Calculated properties

Q: What does r²SCAN give for Al2HfO5 [Cmcm]?
A: The shear modulus μ is 85 GPa and the Young's modulus (Y) is 220 GPa.

Q: What does r²SCAN give for BiCoSe [Pmn21]?
A: The shear modulus μ is 58.1 GPa, the Young's modulus (Y) is 141 GPa, the Poisson's ratio (μ) is 0.22, the mass per unit volume is 9.61 g/cm³, the incompressibility K is 82.9 GPa and the universal anisotropy index (5G_V/GR + KV/KR − 6) is 0.33.

Task: estimate the r²SCAN result for La2MgRh4As3 [P-4m2].
Answer: shear modulus μ 42.1 GPa, Young's modulus (Y) 114 GPa, Poisson's ratio (μ) 0.35, mass per unit volume 8.35 g/cm³, incompressibility K 130 GPa and universal anisotropy index (5G_V/GR + KV/KR − 6) 1.9

Q: What does r²SCAN give for FePd5 [P-62m]?
A: The shear modulus μ is 52.2 GPa, the Young's modulus (Y) is 143 GPa, the Poisson's ratio (μ) is 0.37, the mass per unit volume is 11.1 g/cm³, the incompressibility K is 185 GPa and the universal anisotropy index (5G_V/GR + KV/KR − 6) is 0.26.

Task: estimate the r²SCAN+rVV10 result for Sc2SeS2 [Immm].
Answer: shear modulus μ 39 GPa and Young's modulus (Y) 97 GPa

Q: What does PBEsol give for La2InSb4 [P-4m2]?
A: The shear modulus μ is 30 GPa and the Young's modulus (Y) is 77 GPa.

Task: estimate the r²SCAN result for chalcopyrite copper aluminum sulfide.
Answer: shear modulus μ 38 GPa and Young's modulus (Y) 100 GPa

Task: estimate the r²SCAN result for Ru4Al3Si [P4/mmm].
Answer: shear modulus μ 125 GPa, Young's modulus (Y) 319 GPa, Poisson's ratio (μ) 0.27, mass per unit volume 8.20 g/cm³, incompressibility K 236 GPa and universal anisotropy index (5G_V/GR + KV/KR − 6) 0.01

Task: estimate the r²SCAN+rVV10 result for La2CuMnO6 [P-1].
Answer: shear modulus μ 66 GPa and Young's modulus (Y) 174 GPa

Task: estimate the r²SCAN result for Ru2PdZn9 [P4/mmm].
Answer: shear modulus μ 38.3 GPa, Young's modulus (Y) 106 GPa, Poisson's ratio (μ) 0.38, mass per unit volume 9.16 g/cm³, incompressibility K 147 GPa and universal anisotropy index (5G_V/GR + KV/KR − 6) 6.2

Task: estimate the r²SCAN+rVV10 result for CaSn3S4 [Pm].
Answer: shear modulus μ 21.1 GPa, Young's modulus (Y) 54.6 GPa, Poisson's ratio (μ) 0.29, mass per unit volume 4.53 g/cm³, incompressibility K 43.3 GPa and universal anisotropy index (5G_V/GR + KV/KR − 6) 2.7

Task: estimate the r²SCAN+rVV10 result for Y8Sb3PTe4 [R-3m].
Answer: shear modulus μ 40.8 GPa, Young's modulus (Y) 102 GPa, Poisson's ratio (μ) 0.25, mass per unit volume 5.90 g/cm³, incompressibility K 68.1 GPa and universal anisotropy index (5G_V/GR + KV/KR − 6) 1.2

Task: estimate the r²SCAN+U result for Nb2MoO6 [P2/c].
Answer: shear modulus μ 90 GPa and Young's modulus (Y) 232 GPa

Q: What does r²SCAN give for Sr2LaAu3 [Cmmm]?
A: The shear modulus μ is 20.7 GPa, the Young's modulus (Y) is 54.6 GPa, the Poisson's ratio (μ) is 0.32, the mass per unit volume is 9.12 g/cm³, the incompressibility K is 49.3 GPa and the universal anisotropy index (5G_V/GR + KV/KR − 6) is 0.07.

Task: estimate the r²SCAN result for MgTi2N3 [Immm].
Answer: shear modulus μ 196 GPa and Young's modulus (Y) 466 GPa

Task: estimate the r²SCAN+U result for Ni2GeF8 [C2/m].
Answer: shear modulus μ 37.7 GPa, Young's modulus (Y) 99.0 GPa, Poisson's ratio (μ) 0.31, mass per unit volume 4.64 g/cm³, incompressibility K 86.6 GPa and universal anisotropy index (5G_V/GR + KV/KR − 6) 2.1